r²SCAN gives La4Co3 (R-3m) a C11 of 68.9 GPa, a C12 of 26.9 GPa, a C13 of 35.9 GPa, a C33 of 59.8 GPa, a C44 of 34.0 GPa and a C14 of 15.7 GPa.
r²SCAN predicts that Sc₄GaGeC₂ (No. 187) has a C11 of 205 GPa, a C12 of 60.5 GPa, a C13 of 38.6 GPa, a C33 of 221 GPa and a C44 of 58.5 GPa.
r²SCAN predicts that CaLaMg (No. 129) has a C11 of 39.8 GPa, a C12 of 15.0 GPa, a C13 of 20.0 GPa, a C33 of 33.6 GPa, a C44 of 26.3 GPa and a C66 of 24.5 GPa.
r²SCAN gives EuPdTl2 (Cmcm) a C44 of 19.3 GPa, a C55 of 40.9 GPa and a C66 of 12.2 GPa.
r2SCAN+U gives Sr5Fe4WO15 (C2/m) a C46 of -14.3 GPa.
r²SCAN gives CaIn(PO₄)₂ (No. 12) a C55 of 45.5 GPa, a C66 of 26.9 GPa, a C15 of -15.4 GPa and a C25 of -4.2 GPa.
r²SCAN gives MoCr₃ (No. 225) a C11 of 360 GPa, a C12 of 45.4 GPa and a C44 of 99.9 GPa.
r²SCAN gives ilmenite-type lithium metaniobate (No. 148) a C15 of -7.4 GPa.
r2SCAN+rVV10 gives La₂SnAs (No. 63) a C44 of 22.9 GPa, a C55 of 67.5 GPa and a C66 of 29.3 GPa.
r²SCAN gives Sr₂Ca₆Pt (No. 225) a C11 of 24.6 GPa, a C12 of 14.2 GPa and a C44 of 14.3 GPa.
r²SCAN predicts that YRu₂RhB₂ (No. 65) has a C11 of 398 GPa, a C12 of 161 GPa, a C13 of 141 GPa, a C22 of 402 GPa, a C23 of 134 GPa and a C33 of 411 GPa.
r²SCAN gives Pd₅Pt₂Ag₂ (No. 2) a C44 of 43.4 GPa, a C55 of 40.5 GPa, a C66 of 68.9 GPa, a C14 of 0.6 GPa, a C15 of 21.7 GPa and a C16 of 0.4 GPa.